Compound  Symmetry  Theory  Result
LiCa2NiH6 (lithium calcium nickel hydride)  Fm-3m  r²SCAN  volume of the conventional unit cell (Z = 4) 366.0 Å³; volume per atom 9.150 Å³
MgSnS2 (magnesium tin sulfide)  P4/nmm  SOGGA  unit cell volume 333.2 Å³; number of atoms in the cell 16; volume per atom 20.83 Å³
ordered Sn0.5Ge0.5Se  R-3m  r²SCAN  unit-cell volume (hexagonal axes, 24 atoms) 591.4 Å³
intermetallic InPb  Fddd  r²SCAN  unit cell volume (16 atoms) 464.1 Å³; volume per atom 29.01 Å³
Bi2OSe2  P4/nmm  HSE06+D3  unit cell volume (10 atoms) 228.5 Å³
V2Cu3Sb4 (vanadium copper antimonide)  P63/mmc  r²SCAN  volume of the unit cell 335.0 Å³; number of atoms in the cell 18
intermetallic NiZnAl4  I422  GGA-PBEsol  volume of the conventional unit cell (Z = 2) 174.8 Å³
sodium lanthanum titanate (NaLaTi2O6)  I-42m  GGA-PBEsol  unit-cell volume 228.5 Å³; number of formula units Z 2
intermetallic Ag4AuBi  C2  GGA-PBE  unit cell volume (Z = 2) 239.8 Å³
Pd3AgCu4In4  P3m1  r²SCAN  cell volume (12 atoms) 192.3 Å³
ordered Mg0.25Cd0.5Hg0.25Te  R3m  r²SCAN  volume of the conventional unit cell (hexagonal axes, 24 atoms) 838.7 Å³
Li4B3F13  R3  GGA-PBE  volume of the conventional unit cell (hexagonal axes, 60 atoms) 760.8 Å³